Calculated properties

TiCuSn in P6_3mc by DFT (PBEsol) -> resistivity anisotropy ρ_max/ρ_min 4.88, phonon-limited electrical resistivity at 300 K in the lowest-resistivity direction 21.33 micro-ohm cm, resistivity of a square wire of width 8 nm at 300 K 28.2 micro-ohm cm, Drude relaxation time at 300 K 16.0 fs, unscreened plasma energy ħω_p calculated with the PBEsol functional 2.60 eV, ρph(77 K) from Ziman's resistivity formula 6.84 micro-ohm cm
ZrSiPo in P4/nmm by DFT (PBEsol) -> resistivity anisotropy ρ_max/ρ_min 7.42, phonon-limited electrical resistivity at 300 K in the lowest-resistivity direction 17.24 micro-ohm cm, resistivity of a square wire of width 8 nm at 300 K 39.1 micro-ohm cm, Drude relaxation time at 300 K 19.1 fs, unscreened plasma energy ħω_p calculated with the PBEsol functional 3.25 eV, ρph(77 K) from Ziman's resistivity formula 2.95 micro-ohm cm
Na3Tl in I4/mmm by DFT (PBEsol) -> resistivity anisotropy ρ_max/ρ_min 1.47, phonon-limited electrical resistivity at 300 K in the lowest-resistivity direction 25.61 micro-ohm cm, resistivity of a square wire of width 8 nm at 300 K 37.9 micro-ohm cm, Drude relaxation time at 300 K 8.4 fs, unscreened plasma energy ħω_p calculated with the PBEsol functional 4.49 eV, ρph(77 K) from Ziman's resistivity formula 6.77 micro-ohm cm
TcIr3 in P6_3/mmc by DFT (PBEsol) -> resistivity anisotropy ρ_max/ρ_min 1.28, phonon-limited electrical resistivity at 300 K in the lowest-resistivity direction 9.82 micro-ohm cm, resistivity of a square wire of width 8 nm at 300 K 13.5 micro-ohm cm, Drude relaxation time at 300 K 9.0 fs, unscreened plasma energy ħω_p calculated with the PBEsol functional 6.89 eV, ρph(77 K) from Ziman's resistivity formula 1.61 micro-ohm cm
ScZnGa2 in P4/mmm by DFT (PBEsol) -> resistivity anisotropy ρ_max/ρ_min 1.12, phonon-limited electrical resistivity at 300 K in the lowest-resistivity direction 8.73 micro-ohm cm, resistivity of a square wire of width 8 nm at 300 K 22.6 micro-ohm cm, Drude relaxation time at 300 K 15.6 fs, unscreened plasma energy ħω_p calculated with the PBEsol functional 5.78 eV, ρph(77 K) from Ziman's resistivity formula 1.42 micro-ohm cm